Computed values

monoclinic SnSe5 [C2/m, #12] / rVV10 / volume of the unit cell: 314.7 Å³ / number of formula units Z: 2
tetragonal Sr2MgAg4Al3 [P-4m2, #115] / r2SCAN / unit cell volume (10 atoms): 227.1 Å³
tetragonal CsZn4P2As [P4/mmm, #123] / MACE-MPA-0 (machine-learned potential) / cell volume V (Z = 1): 183.7 Å³
α-stannous sulfide / PBEsol (remark: doubtful: it relaxed to a cell whose proportions differ from the given one's by over 8%) / cell volume (Z = 4): 186.8 Å³
trigonal NpPt15Al4 [P3m1, #156] / r2SCAN / conventional cell volume (20 atoms): 308.2 Å³
tetragonal AuCuAs2O2Se2 [P-4m2, #115] / MACE-MPA-0 (machine-learned potential) / volume of the conventional unit cell (Z = 1): 126.0 Å³
BaY2O4 [Cmcm] / HSE06 / cell volume: 439.9 Å³ / number of formula units Z: 4
Y3Ga8 [Immm] / PET-OMat-S (machine-learned potential) / cell volume (Z = 2): 448.9 Å³ / volume per atom: 20.41 Å³
tetragonal PtNiSi [P42/mmc, #131] / r2SCAN+rVV10 / cell volume (6 atoms): 83.00 Å³
orthorhombic Zr6Se3S [Amm2, #38] / r2SCAN / unit cell volume: 433.8 Å³ / number of formula units Z: 2
monoclinic RaBeCl4 [C2/m, #12] / r2SCAN+rVV10 / unit-cell volume (Z = 4): 654.0 Å³ / volume per atom: 27.25 Å³
Zn5NiO6 [C2/m] / PBEsol / unit cell volume: 229.4 Å³ / number of atoms in the cell: 24
HfSSe [Pnma] / HSE06 / unit cell volume: 256.9 Å³ / number of formula units Z: 4
tetragonal HfWO4 [I-4m2, #119] / PBE / volume of the conventional unit cell (12 atoms): 150.8 Å³ / volume per atom: 12.57 Å³
rutile niobium(IV) oxide / CHGNet 0.3.0 (machine-learned potential) / volume of the unit cell: 73.47 Å³ / number of atoms in the cell: 6 / volume per atom: 12.25 Å³
Ta3Nb3V2Ir8Ge8 [P-4] / r2SCAN / cell volume: 419.3 Å³ / number of formula units Z: 1 / volume per atom: 17.47 Å³
Sr2MgS3 [P-3m1] / HSE06 / unit cell volume: 143.3 Å³ / number of formula units Z: 1
cubic NbMnCoRu [F-43m, #216] / r2SCAN / volume of the conventional unit cell (16 atoms): 226.2 Å³
monoclinic Ru2PS2Br [P21, #4] / PET-MAD-S 1.6 (machine-learned potential) / unit-cell volume: 196.8 Å³ / number of atoms in the cell: 12 / volume per atom: 16.40 Å³
rhombohedral K3ScCl6 [R-3, #148] / MACE-MPA-0 (machine-learned potential) / unit cell volume (hexagonal axes): 953.4 Å³ / number of formula units Z: 3
CaNiPN [P4/nmm] / PBEsol / unit-cell volume: 105.8 Å³ / number of formula units Z: 2
monoclinic ZrAs2O5 [P21/c, #14] / r2SCAN+rVV10 / volume of the conventional unit cell: 438.7 Å³ / number of formula units Z: 4
monoclinic AsO2Cl3 [P21, #4] / r2SCAN+D4 / conventional cell volume (12 atoms): 266.8 Å³
orthorhombic CaMg [Cmmm, #65] / MEAM (force field) / unit cell volume: 121.4 Å³ / number of formula units Z: 2